Calculated properties

[r2SCAN] wurtzite gallium nitride (P63mc), native nitrogen interstitial next to a substitutional carbon impurity at the gallium site: binding energy (positive if they attract) (C_Ga(+1) + N_i(+2) → C_Ga–N_i(+3)) = 1.56 eV, binding energy (positive if they attract) (C_Ga(+1) + N_i(+1) → C_Ga–N_i(+2)) = 1.35 eV, binding energy (positive if they attract) (C_Ga(+1) + N_i(0) → C_Ga–N_i(+1)) = 2.38 eV, binding energy (positive if they attract) (C_Ga(+1) + N_i(-1) → C_Ga–N_i(0)) = 3.61 eV